Calculated properties

ordered Cs$_{0.5}$K$_{0.5}$CuC$_2$ [P4/mmm] (fixed KRbCu$_2$C$_4$ cell) was studied in DFT-r2SCAN, where its calculated bandgap equals 1.74 eV.
Sr2Se3 [I41md] (at 1 GPa) was studied in DFT-HSE06, where its calculated bandgap equals 1.25 eV.